kukharenkoite-(La) (Ba2La(CO3)3F), (013) face by DFT-r2SCAN → surface energy 0.4 J/m2
Ba-Mn-Sn compound BaMn2Sn2 (I4/mmm, No. 139), (103) face, Mn-terminated, with Sn beneath by DFT-r2SCAN → surface energy 0.7 J/m2
tetragonal MoB, (110) face by DFT-r2SCAN → surface energy 2.8 J/m2
Hf3CoGe2 (hafnium cobalt germanide) (Pnma, No. 62), (100) face, 15.8-Å-thick slab by DFT-HSE06 (remark: doubtful: it includes the strain energy of another functional's geometry) → surface energy 1.9 J/m2
Cs2In2Sb2I (I4/mmm, No. 139), (105) face by r2SCAN+rVV10 → surface energy 0.3 J/m2
Mg-Pt-Pd-Ga compound Mg3Pt2PdGa3 (P-62m, No. 189), (10-10) face, 6.0-Å-thick slab by DFT-r2SCAN → surface energy 1.3 J/m2
Ba2PbSbO6 (C2/m, No. 12), (101) face by DFT-r2SCAN → surface energy 0.5 J/m2
TlAg16Ga7B8O32 (P1, No. 1), (101) face by DFT-r2SCAN → surface energy 0.6 J/m2